DFT results

double perovskite Sr2HoSbO6
functional: r²SCAN
phonon cut-off frequency ν_max: 751 1/cm
centroid of the phonon DOS: 309 1/cm
Θ_D from the first moment of the phonon DOS: 593 K
widest gap in the phonon density of states: 83 1/cm
ZPVE: 57.5 meV atom⁻¹
constant-volume specific heat (Cv, 298 K): 0.361 J/g·K

AlHI [Immm]
functional: HSE06
computed bandgap: 0.99 eV

NbAu [P4/nmm]
functional: r²SCAN
remark: the magnetic order is undecided
maximum local magnetic moment: 0.40 μB
saturation magnetisation μ_0M_s: 0.00 T
absolute value of the spin polarization at E_F: 0.00 %
ferromagnetic stabilization energy relative to the lowest competing magnetic order: -3 meV per magnetic atom

BeSnAsP [I212121], neutral Be vacancy, Be-rich
functional: r²SCAN
Δμ_tot: 0.0 μB

Cd7HgS7Se [R3m], neutral S vacancy (site 3 of 7), pure-element reservoirs, 48-atom supercell
functional: LDA
remark: doubtful: it includes the strain energy of another functional's geometry
defect formation enthalpy ΔH_f: 3.13 eV

Li4MgAu [P3m1]
functional: r²SCAN
mass per unit volume: 3.98 g/cm³
formation energy with respect to competing phases: 30 meV atom⁻¹
cohesive energy: 2.17 eV/atom
N(E_F): 0.41 per eV per atom

Y2Ir5B2 [R-3m]
functional: r²SCAN
average interband ε₂ between 800 and 2500 nm: 48

iron mononitride [F-43m]
functional: PBEsol+U
maximum longitudinal piezoelectric coefficient e_33*: 0.57 C/m²
maximum longitudinal piezoelectric strain constant: 3.9 pC/N
largest piezoelectric shear constant d: 6.7 pC/N
unsigned hydrostatic piezo coefficient d_h: 0.0 pC/N
maximum longitudinal piezoelectric voltage coefficient g_33*: 19.7 mV m/N
largest electromechanical coupling k_t²: 0.6 %

HfZrMoPd [P4mm]
functional: r²SCAN
B_0: 157 GPa

BaAg2SiTe3Se [P1]
functional: HSE06 + SOC
thermoelectric power of the undoped crystal at 300 K: 108 uV/K
thermoelectric power of the undoped crystal at 600 K: 58 uV/K
thermoelectric power of the undoped crystal at 900 K: 43 uV/K

SrScIrO6 [P312]
functional: r²SCAN
remark: without LO-TO splitting
highest Γ-point phonon frequency: 735 1/cm

Ca5Bi2Sb2 [Cmce]
functional: r2SCAN+rVV10
size of the Sb NMR quadrupolar coupling C_Q: 609 MHz
frequency of the uppermost Sb NQR line: 183 MHz

Ba4AgTe3 [Pmmm]
functional: r2SCAN+rVV10
imaginary part of the interband dielectric function at 3 eV: 6.7
imaginary part of the interband dielectric function at 5 eV: 5.9

MoTaNb2W4 [C2/m]
functional: PET-OMat-S (machine-learned potential)
lowest q = 0 optical phonon frequency ν_opt (minus sign if imaginary): 136.5 1/cm

HfMnRh2 [Fm-3m]
functional: r²SCAN
formation energy from the elements: -0.83 eV/atom

yttrium monoaluminate [Pnma]
functional: r²SCAN
constant-volume specific heat (Cv, 298 K): 0.548 J/g·K